Within HSE06, RbHS (100) (Cmcm, no. 63) (12.2 Å thick layer) is found to have a surface energy of 0.14 J/m2.

The (10-11) surface of Sr3GeN3 (R-3) (ending in Sr over N) was studied in r²SCAN, where its surface energy equals 0.98 J/m2.

The (201) surface of GeSiB5 (C2) was studied in PBEsol, where its surface energy equals 2.42 J/m2.

Within r²SCAN, NbPtAl (001) (Cmcm, no. 63) is found to have a surface energy of 2.35 J/m2.

The (01-12) surface of Ca4PdO6 (R-3c) (ending in half a plane of Ca over O) was studied in r²SCAN, where its surface energy equals 1.48 J/m2.

Within PET-OMat-S (machine-learned potential), WMo2Co2 (110) (I4mm, no. 107) (4.4 Å thick layer) is found to have a surface energy of 2.44 J/m2.

Within r2SCAN+rVV10, the (11-20) surface of HfSe (P-6m2) is found to have a surface energy of 1.88 J/m2.

Cs2AuH2 (101) (I4/mmm, no. 139) was studied in r2SCAN+rVV10, where its surface energy equals 0.18 J/m2.

Zr3HgO (130) (Cmcm, no. 63) was studied in r2SCAN+rVV10, where its surface energy equals 1.76 J/m2.

Within r²SCAN, TaNb8Ge (0001) (R-3m, no. 166) is found to have a surface energy of 1.96 J/m2.

Sc4As3Te (10-17) (R-3m, no. 166) was studied in PBEsol, where its surface energy equals 1.02 J/m2.

The (100) surface of Co5B16 (Pmma) (no spin) was studied in r²SCAN, where its surface energy equals 2.29 J/m2.

RhHfF7 (11-2) (P21/c, no. 14) was studied in r²SCAN, where its surface energy equals 0.83 J/m2.

Within r²SCAN, the (101) surface of ThCo2Sn2 (P4/nmm) (ending in Th over CoSn) is found to have a surface energy of 1.39 J/m2.

Sc2S3 (010) (Fddd, no. 70) (5.1 Å thick layer) was studied in vdW-DF3-opt1 (remark: doubtful: it includes the strain energy of another functional's geometry), where its surface energy equals 0.67 J/m2.

Within r²SCAN, the (001) surface of Ba2Si5N8 (Pmn21) (remark: may be polar) is found to have a surface energy of 2.02 J/m2.